Calculated properties

Compound	Symmetry	Method	Result
Sr2Se7O16	P1	r²SCAN	volume of the conventional unit cell 431.0 Å³; number of atoms in the cell 25
wolframite-type GaTaO4	-	HSEsol	volume of the conventional unit cell 124.4 Å³; number of formula units Z 2; volume per atom 10.37 Å³
MgSc3FeCo	I4/mmm	GGA-PBEsol	volume of the conventional unit cell (24 atoms) 415.4 Å³
KBO2	Pnma	r²SCAN	volume of the conventional unit cell 229.4 Å³; number of formula units Z 4; volume per atom 14.34 Å³